According to PBEsol, Pd$_{4}$CdSc [F-43m, no. 216] (constrained to the ScCdNi$_{4}$ lattice) has a lowest optical phonon at the zone centre (negative if imaginary) of -82.77 cm⁻¹.

At the r2SCAN level, AlGa$_{3}$Mg$_{3}$(114) [Imm2, no. 44] shows a surface energy of 0.77 J/m².

At the r2SCAN level, aluminum replacing zirconium adjacent to fluorine replacing oxygen in baddeleyite (ZrO$_{2}$) shows a lowest energy found relative to the nearest pair (charge 0, 3.61 Å apart) of 0.48 eV, a lowest energy found relative to the nearest pair (charge 0, 3.75 Å apart) of 0.48 eV, a lowest energy found relative to the nearest pair (charge 0, 3.96 Å apart) of 0.45 eV, a lowest energy found relative to the nearest pair (charge 0, 4.31 Å apart) of 0.40 eV, a lowest energy found relative to the nearest pair (charge 0, 4.57 Å apart) of 0.45 eV and a lowest energy found relative to the nearest pair (charge 0, 4.81 Å apart) of 0.45 eV.

According to PET-MAD-S 1.6 (machine-learned potential), FrRb2Ag3P2 [R-3m] has a bulk modulus of 24 GPa.

At the r2SCAN level, OsAc$_{3}$Li$_{2}$O$_{9}$ [P-3m1, no. 164] shows a plasma frequency of 0.95 eV, a rms Fermi velocity of 1.28 ×10⁵ m/s, a resistivity times mean free path of 74.9 ×10⁻¹⁶ Ω m², a lowest plasma frequency of 0.63 eV, a highest plasma frequency of 1.08 eV and a resistivity times mean free path along best axis of 59.5 ×10⁻¹⁶ Ω m².

According to r2SCAN+rVV10, VTi$_{4}$Te$_{8}$ [R-3m, no. 166] has a magnetisation of 0.031 T and a spin polarisation at Fermi level of -84 %.

According to r2SCAN+rVV10, BaGeF$_{4}$ [P4/nmm, no. 129] has a formation energy of -3.26 eV per atom.

At the r2SCAN level, NiSc$_{4}$Si$_{8}$ [Pmm2, no. 25] shows a colour CIELAB (L*) of 77, a colour CIELAB (a*) of 1, a colour CIELAB (b*) of 1 and a colour CIELAB (C*) of 1.

At the HSE06 + spin-orbit coupling level, electrons in PbTa2V2O11 [R-3m] shows a highest power factor over relaxation time (with a coefficient of at least 100 microvolt per K, 300 K) of 4.9 ×10¹⁰ W/(m K² s).

At the r2SCAN shifted to the HSE06 gap level, La$_{5}$O$_{10}$Te$_{2}$Cl$_{3}$ [C2/m, no. 12] shows an onset of direct absorption at 1 per μm of 5.18 eV, a calculated onset above band gap of 0.31 eV, an onset of direct absorption at 10 per μm of 5.68 eV, a direct absorption at 589 nm of 0.00 per μm and an efficiency of an ideal solar cell 0.5 μm thick by direct absorption of 0.0 %.

At the r2SCAN+rVV10 level, C$_{14}$H$_{15}$ClN$_{2}$O$_{2}$S [P-1, no. 2] shows a quadrupole coupling size (Cl) of 68.5 MHz and a highest NQR line (Cl) of 34.3 MHz.

According to PBEsol+DMFT at 600 K with a fixed double counting, paramagnetic, Fe$_{3}$VTi$_{2}$ [P6$_{3}$/mmc, no. 194] (double counting: fixed, bands: pbesol, kelvin: 600) has a paramagnet's gap by DMFT of 0.0 eV, a mass enhancement by DMFT of 1.42, an electronic heat capacity coefficient γ by DMFT, per formula unit of 25.5 mJ/(mol K²), a paramagnet's largest lasting local moment along one axis by DMFT of 0.38 μB and a largest instantaneous local moment along one axis by DMFT of 1.84 μB.